Computed values

[HSEsol] Ba2Ag2In (space group Immm, No. 71): volume of the unit cell (Z = 2) = 305.7 Å³
[r2SCAN] CdGeIn4O8 (space group R3m, No. 160): volume of the unit cell (hexagonal axes, 42 atoms) = 580.2 Å³